DFT results

formula & symmetry & functional & result \\
\hline
RuIrNi$_{4}$Si$_{6}$ & Pmm2, #25 & DFT-PBEsol & conventional cell volume (Z = 1) 143.6 Å³; volume per atom 11.97 Å³ \\
SrAl$_{4}$ & I4/mmm, #139 & DFT-PBEsol & conventional cell volume 218.0 Å³; number of atoms in the cell 10 \\
CuNiO$_{2}$ & C2/m, #12 & r2SCAN+U+rVV10 & conventional cell volume (8 atoms) 75.76 Å³ \\
KNbO(SeO$_{3}$)$_{2}$ & Cmc2$_{1}$, #36 & r2SCAN+rVV10 & conventional cell volume (44 atoms) 646.8 Å³; volume per atom 14.70 Å³ \\
ScCo$_{6}$P$_{4}$ & P-6m2, #187 & DFT-r2SCAN & conventional cell volume 124.1 Å³; number of atoms in the cell 11 \\
Na6Cu3Ti2GeO12 & P-1 & r2SCAN+U & conventional cell volume (24 atoms) 252.0 Å³; volume per atom 10.50 Å³ \\
TiSe (titanium monoselenide) & P-6m2, #187 & r2SCAN+rVV10 & conventional cell volume 34.01 Å³; number of formula units Z 1 \\
TlLi$_{3}$Se$_{2}$ & Cmme, #67 & DFT-PBEsol & conventional cell volume (24 atoms) 742.0 Å³; volume per atom 30.92 Å³ \\
ordered Ge$_{0.25}$Si$_{0.75}$ & R-3, #148 & MS-B86bl & conventional cell volume (hexagonal axes, 24 atoms) 452.9 Å³ \\
ScTl$_{3}$C$_{3}$ & P6$_{3}$/mmc, #194 & PET-OMat-S (machine-learned potential) & conventional cell volume 244.0 Å³; number of formula units Z 2 \\
SmOF (samarium oxyfluoride) & Pnma, #62 & PET-OMat-S (machine-learned potential) & conventional cell volume (12 atoms) 163.2 Å³; volume per atom 13.60 Å³ \\
rock-salt scandium antimonide & Fm-3m, #225 & SevenNet-l3i5 (machine-learned potential) & conventional cell volume (8 atoms) 204.7 Å³ \\